## Cs2(NO3)(N3) in Pmc2_1, no. 26
r²SCAN+rVV10 results
shear modulus G: 9 GPa
Young modulus: 24 GPa

## CsCa2NH2 in P-3m1
r²SCAN+rVV10 results
shear modulus G: 28 GPa
Young modulus: 69 GPa

## NbVPd2 in P4/mmm
r²SCAN results
shear modulus G: 80.8 GPa
Young modulus: 211 GPa
Poisson's ratio ν: 0.30
calculated density: 9.69 g/cm³
bulk modulus −V(∂P/∂V): 177 GPa
universal elastic anisotropy index: 1.8

## MgPd2Zn in P4/mmm
r²SCAN results
shear modulus G: 52.8 GPa
Young modulus: 139 GPa
Poisson's ratio ν: 0.32
calculated density: 8.50 g/cm³
bulk modulus −V(∂P/∂V): 126 GPa
universal elastic anisotropy index: 1.2

## Y3Mg3Ag2Zn in P-62m
r²SCAN results
shear modulus G: 24.5 GPa
Young modulus: 64.7 GPa
Poisson's ratio ν: 0.32
calculated density: 4.94 g/cm³
bulk modulus −V(∂P/∂V): 60.6 GPa
universal elastic anisotropy index: 2.1

## Y12Cu6Al in Im-3, no. 204
r²SCAN results
shear modulus G: 29.8 GPa
Young modulus: 76.4 GPa
Poisson's ratio ν: 0.28
calculated density: 5.12 g/cm³
bulk modulus −V(∂P/∂V): 58.5 GPa
universal elastic anisotropy index: 0.03

## Sn2IF3 in C222_1, no. 20
r²SCAN results
shear modulus G: 8.9 GPa
Young modulus: 21.7 GPa
Poisson's ratio ν: 0.23
calculated density: 4.98 g/cm³
bulk modulus −V(∂P/∂V): 12.5 GPa
universal elastic anisotropy index: 0.65

## Y7In in Fm-3m, no. 225
r²SCAN results
shear modulus G: 25.1 GPa
Young modulus: 63.0 GPa
Poisson's ratio ν: 0.25
calculated density: 4.86 g/cm³
bulk modulus −V(∂P/∂V): 42.7 GPa
universal elastic anisotropy index: 1.2

## La2Pd2Al in C2/c, no. 15
r²SCAN results
shear modulus G: 25.3 GPa
Young modulus: 68.7 GPa
Poisson's ratio ν: 0.36
calculated density: 7.40 g/cm³
bulk modulus −V(∂P/∂V): 79.5 GPa
universal elastic anisotropy index: 0.15

## Rb5GeP3 in Pnma, no. 62
r²SCAN+rVV10 results
shear modulus G: 10.1 GPa
Young modulus: 26.0 GPa
Poisson's ratio ν: 0.29
calculated density: 3.39 g/cm³
bulk modulus −V(∂P/∂V): 20.3 GPa
universal elastic anisotropy index: 0.19

## NiMnVS4 in Imma, no. 74
r²SCAN results
shear modulus G: 44.0 GPa
Young modulus: 112 GPa
Poisson's ratio ν: 0.27
calculated density: 4.14 g/cm³
bulk modulus −V(∂P/∂V): 80.8 GPa
universal elastic anisotropy index: 0.20

## PdAg2Zn in P4/mmm, no. 123
r²SCAN results
shear modulus G: 46.3 GPa
Young modulus: 124 GPa
Poisson's ratio ν: 0.34
calculated density: 10.3 g/cm³
bulk modulus −V(∂P/∂V): 128 GPa
universal elastic anisotropy index: 0.83

## Ca4GeN4 in P21/c
r²SCAN results
shear modulus G: 53 GPa
Young modulus: 134 GPa

## BiAs3 in R-3m, no. 166
r²SCAN+rVV10 results
shear modulus G: 17.1 GPa
Young modulus: 45.0 GPa
Poisson's ratio ν: 0.32
calculated density: 6.87 g/cm³
bulk modulus −V(∂P/∂V): 34.7 GPa
universal elastic anisotropy index: 4.4

## NaIO3 in Pnma
r²SCAN results
shear modulus G: 21.1 GPa
Young modulus: 52.5 GPa
Poisson's ratio ν: 0.24
calculated density: 4.45 g/cm³
bulk modulus −V(∂P/∂V): 33.3 GPa
universal elastic anisotropy index: 0.93
observed: density = 4.277 g/cm³ (orthorhombic)

## TiTa3N4 in Pm-3m, no. 221
r²SCAN results
shear modulus G: 144 GPa
Young modulus: 380 GPa
Poisson's ratio ν: 0.31
calculated density: 12.9 g/cm³
bulk modulus −V(∂P/∂V): 342 GPa
universal elastic anisotropy index: 2.0

## Bi3TeS2 in P-3m1, no. 164
r²SCAN+rVV10 results
shear modulus G: 17.8 GPa
Young modulus: 45.3 GPa
Poisson's ratio ν: 0.27
calculated density: 7.54 g/cm³
bulk modulus −V(∂P/∂V): 28.2 GPa
universal elastic anisotropy index: 2.4

## Cs2KV3F12 in P-1
r²SCAN+U results
shear modulus G: 18.4 GPa
Young modulus: 46.5 GPa
Poisson's ratio ν: 0.26
calculated density: 3.76 g/cm³
bulk modulus −V(∂P/∂V): 29.7 GPa
universal elastic anisotropy index: 1.7

## Sc3RhGa5 in Amm2, no. 38
r²SCAN results
shear modulus G: 61.5 GPa
Young modulus: 153 GPa
Poisson's ratio ν: 0.25
calculated density: 6.22 g/cm³
bulk modulus −V(∂P/∂V): 101 GPa
universal elastic anisotropy index: 0.06

## Sr2MnAlO6 in Fm-3m, no. 225
r²SCAN+U results
shear modulus G: 111 GPa
Young modulus: 277 GPa
Poisson's ratio ν: 0.24
calculated density: 5.34 g/cm³
bulk modulus −V(∂P/∂V): 180 GPa
universal elastic anisotropy index: 0.05

## HfZrMnRh in P4mm, no. 99
r²SCAN results
shear modulus G: 77.9 GPa
Young modulus: 204 GPa
Poisson's ratio ν: 0.31
calculated density: 10.7 g/cm³
bulk modulus −V(∂P/∂V): 178 GPa
universal elastic anisotropy index: 0.30

## BaSc(BO3)2 in R-3, no. 148
r²SCAN results
shear modulus G: 28.8 GPa
Young modulus: 77.5 GPa
Poisson's ratio ν: 0.35
calculated density: 3.80 g/cm³
bulk modulus −V(∂P/∂V): 75.9 GPa
universal elastic anisotropy index: 3.6

## CsSb2F7 in C2/c, no. 15
r²SCAN results
shear modulus G: 6.3 GPa
Young modulus: 16.6 GPa
Poisson's ratio ν: 0.31
calculated density: 4.50 g/cm³
bulk modulus −V(∂P/∂V): 11.4 GPa
universal elastic anisotropy index: 7.6

## Cs5BaPd9Se12 in Cmme, no. 67
r²SCAN results
shear modulus G: 9 GPa
Young modulus: 24 GPa